Simulation summary

compound  symmetry  method  remark  electron effective mass [m_e]
FrZnCmS3  No. 63  r2SCAN+rVV10  -  1.20
K3ErSi3O8(OH)2  No. 62  r2SCAN meta-GGA  -  0.49
MgZn2SSe2  I-4m2  DFT-LDA  -  0.14
RbK2AgO  No. 123  r2SCAN+rVV10  -  0.39
LiZn2InSe4  No. 121  vdW-DF2  -  0.12
Bi2ZnO4  No. 135  r2SCAN meta-GGA  -  1.80
K2IrCuH6  No. 164  r2SCAN meta-GGA  -  0.75
Pb4Ti2ZrSnO12  No. 42  DFT (PBEsol)  doubtful: two programs disagree under PBEsol  0.32
Re4O9Cl8  No. 2  r2SCAN+rVV10  -  32.00
C30H18  No. 14  DFT-LDA  doubtful  2.66
Cs2NaLiTeSe  No. 24  r2SCAN+D3(BJ)  -  0.27
Th4CmO10  I4/mmm  r2SCAN meta-GGA  -  4.40
BaZnOTe  Cmcm  r2SCAN+rVV10  -  0.36
Ba2GaSbS5  No. 62  r2SCAN+rVV10  -  0.60
Li2O2  Pnma  r2SCAN meta-GGA  -  0.82
Mg4TeO3  No. 186  r2SCAN meta-GGA  -  0.28
AlSn4Se6  P1  r2SCAN+rVV10  -  0.55
KFeCl2F  P4/mmm  r2SCAN+U  -  1.00
LaAgSe2  P-421m  r2SCAN+rVV10  -  0.32
Cs2VI5  No. 42  r2SCAN+U+rVV10  -  47.00
Sr4Ir6O19  No. 197  HSE06 hybrid DFT  -  0.96
BaCoSiO4  P63  r2SCAN+U  -  0.67
Na2MgI4  No. 65  rMGGAC  -  0.58
Ba2AlO3F  No. 129  r2SCAN meta-GGA  -  0.60